Task: estimate the DFT-r2SCAN result for Ti4ZnC2S [P-6m2, #187].
Answer: plasma frequency 3.32 eV, Fermi-surface rms average of vF 4.02 ×10⁵ m/s, ρ·λ 18.9 ×10⁻¹⁶ Ω m², lowest free-carrier plasma energy 1.53 eV, maximum plasma frequency 3.92 eV and ρλ product along the best axis 13.9 ×10⁻¹⁶ Ω m²

Q: What does HSE06 + spin-orbit coupling give for hole transport in LiBaAs [P-6m2, #187]?
A: The S (900 K, doping 1e+18 cm⁻³) is 629 μV/K, the S (900 K, doping 1e+19 cm⁻³) is 434 μV/K, the S (900 K, doping 1e+20 cm⁻³) is 249 μV/K and the S (900 K, doping 1e+21 cm⁻³) is 114 μV/K.

Task: estimate the DFT-r2SCAN result for Sc2CdN [Pmmn, #59] (remark: the magnetic order is undecided).
Answer: magnetization M 0.14 Bohr magnetons per atom

Task: estimate the DFT-r2SCAN result for RbGd2F7 [Cmmm].
Answer: shortest Gd–F bond length 2.23 Å and shortest Rb–F bond length 3.08 Å